According to r²SCAN, NaYSn intermetallic [#194] has a total spin moment per formula unit of 0.00 μB.
According to r²SCAN, iron nickel hydride (Fe2Ni4H) [#65] has a total spin moment of 8.44 μB/formula unit.
At the rVV10+SOC level, lanthanum manganese arsenide (LaMnAs) [#129] (remark: another spin order may be lower) shows a total magnetic moment per formula unit of 1.09 μB.
According to r²SCAN, scandium gallium oxide (Sc3GaO) [#221] has a net moment of 0.00 μB/formula unit.
At the rMS-RPBEl level, indium chromium gallium fluoride (InCrGaF6) [#5] shows a total spin moment of 4.00 μB/formula unit.
According to PBEsol+SOC, LaCo2As2 [Fmmm] (remark: another spin order may be lower) has a magnetic moment of 1.69 μB/formula unit.
At the PBE+U level, lithium scandium manganese oxide (LiScMn2O4) [#129] shows a net magnetic moment of 0.00 μB/formula unit.
At the v2-sregTM level, UAu2Sn intermetallic [#166] shows a net moment per formula unit of 0.00 μB.
At the r²SCAN level, europium sulfide (EuS2) [#140] (remark: the magnetic order is undecided) shows a magnetic moment of 7.00 μB per formula unit.
According to r2SCAN+rVV10, NaSH [#129] has a magnetic moment of 0.00 μB/formula unit.
According to rVV10, manganese nickel selenide (MnNiSe2) [#115] has a total spin moment per formula unit of 0.59 μB.
At the r2SCAN+rVV10 level, BaIn2Bi intermetallic [#63] shows a total spin moment of 0.00 μB/formula unit.
At the r²SCAN level, Nb2MnAu9 intermetallic [#123] (remark: another spin order may be lower) shows a magnetic moment of 9.65 μB/formula unit.
According to r²SCAN, NiCN2 [P63/mmc] has a magnetic moment of 0.00 μB/formula unit.
According to r²SCAN, ThIrBi intermetallic [#216] has a net magnetic moment of 0.00 μB per formula unit.
At the r2SCAN+rVV10 level, K3PdCl5 [Pnma] shows a net magnetic moment of 0.00 μB per formula unit.
At the r²SCAN level, La6Ge2Bi [#71] shows a net magnetic moment of 2.84 μB per formula unit.
At the r²SCAN level, TbFeO3 [R3c] (remark: 4f moments left out) shows a magnetic moment of 0.00 μB per formula unit.
At the r2SCAN+rVV10 level, Co3Ir intermetallic [#194] shows a magnetic moment of 6.48 μB/formula unit.
According to r2SCAN+rVV10, Sr6As2NS [#14] has a net magnetic moment of 0.96 μB per formula unit.
At the HSE level, rubidium silver iron fluoride (Rb2AgFeF6) [#225] shows a net magnetic moment per f.u. of 0.00 μ_B.
According to LDA, zirconium ruthenium nitride (ZrRu2N3) [#139] (remark: another spin order may be lower) has a magnetic moment of 0.91 μB/formula unit.
According to r²SCAN, Gd2(CN2)3 [#12] has a total magnetic moment per formula unit of 0.00 μB.
At the r2SCAN+rVV10 level, Be2PH [P21/c] shows a total spin moment of 0.00 μB per formula unit.
According to r²SCAN, BaMg4 intermetallic [#139] has a total magnetic moment of 0.00 μB/formula unit.
According to r2SCAN+U, strontium copper palladium oxide (Sr2CuPdO5) [#36] has a total spin moment per formula unit of 0.00 μB.
According to GGA-PBE, Li4As2O7 [#12] has a net magnetic moment of 0.00 μB per formula unit.
According to r²SCAN, scandium chromium iron silicide (ScCrFeSi2) [#129] has a net magnetic moment of 0.00 μB/formula unit.
According to r2SCAN+rVV10, Ni2SiTe4 [#160] (remark: the magnetic order is undecided) has a magnetic moment per formula unit of 0.29 μB.
At the r²SCAN level, thallium gallium telluride (TlGaTe2) [#140] shows a magnetic moment of 0.00 μB/formula unit.
According to PBEsol+SOC, Gd3YSc4O12 [Pm] (remark: another spin order may be lower) has a magnetic moment of 20.86 μB/formula unit.
According to r2SCAN+rVV10, ThOsBe intermetallic [#74] has a net magnetic moment per f.u. of 0.00 μ_B.